First-principles data

* La$_3$CuGa$_3$Ge$_2$ in #189: r2SCAN worst-axis ρ$_{0λ}$ 27.2 ×10⁻¹⁶ Ω m²
* ordered Al$_{0.25}$Ga$_{0.75}$Sb$_{0.5}$As$_{0.5}$ in #156, at 4 gigapascals: mTASK calculated E$_{gap}$ 0.45 eV
* K$_2$NaAgAl$_4$S$_8$ in #14, temperature: 300: r2SCAN+rVV10 max. principal κ$_L$ (300 K, BTE, r2SCAN) 0.83 W/m·K, directionally averaged lattice thermal conductivity κ$_l$ at 300 K for a monoisotopic composition (Peierls–Boltzmann equation, r2SCAN) 0.74 W/m·K, relative weight of four-phonon processes in the scattering of heat-conducting phonons at 300 K (r2SCAN Boltzmann transport) 18.7 %, thermal-conductivity-weighted median phonon mean free path at 300 K from r2SCAN BTE calculations 1.6 nm, a-axis lattice thermal conductivity at 300 K (r2SCAN, phonon BTE) 0.83 W/m·K, phonon thermal conductivity along b at 300 K from r²SCAN Boltzmann transport calculations 0.82 W/m·K
* aluminum carbide (0001) [R$\bar{3}$m]/germanium telluride (100) [Fm$\bar{3}$m]: r2SCAN+rVV10 with HSE06 band edges valence-band edge of Al$_4$C$_3$ above that of GeTe -0.929 eV, conduction-band edge of Al$_4$C$_3$ above that of GeTe 0.933 eV
* PtPdSi4 in P4/mmm, at 10 GPa: HSE06 minimum optical phonon frequency ω$_{min}$ at the Γ point (imaginary modes negative) 77.16 cm^-1
* Rb$_3$Pm$_2$SmO$_6$ in #12: r2SCAN formation enthalpy -2.84 eV/atom
* CaHf$_2$ZrN$_4$ in #74: r2SCAN calculated band-gap energy (incl. SOC) 0.00 eV
* ordered VTe$_{1.5}$Se$_{0.5}$ in #12: r2SCAN+rVV10 saturation magnetic polarisation J$_s$ 0.21 T, spin polarization at E$_F$ 55 %
* C2H2Cl4 in P21/c: DD-r2SCANH calculated E$_{gap}$ 8.74 eV
* A15 Ta$_3$Au, point defect Mg$_{Au}$, 1 out of 8: PBEsol substitution energy 1.20 eV
* tin telluride (100) [Fm$\bar{3}$m]/praseodymium oxybromide (001) [P4/nmm]: r2SCAN+rVV10 work of separation 0.23 J/m2, shortest nearest-neighbor distance across the interface 3.64 Å, interfacial dipole 0.12 eV
* La$_2$RuSi$_2$ in #12: r2SCAN crystal density 6.30 g/cm³